First-principles data

- PuSbSe (P4/nmm): r2SCAN+rVV10 average QTAIM charge of Pu 1.60 e, average QTAIM charge of Sb -0.42 e, average QTAIM charge of Se -1.18 e
- GaMnSe₃ (Cmc2₁): r2SCAN+rVV10 average QTAIM charge of Mn 1.19 e, average QTAIM charge of Ga 1.06 e, average QTAIM charge of Se -0.75 e
- Ga₃RhCa₃ (C2/m): r2SCAN meta-GGA average QTAIM charge of Ca 1.34 e, average QTAIM charge of Rh -1.24 e, average QTAIM charge of Ga -0.93 e
- Bi₂N₂Se₃ (P-1): r2SCAN+rVV10 average QTAIM charge of Bi 1.14 e, average QTAIM charge of N -0.03 e, average QTAIM charge of Se -0.74 e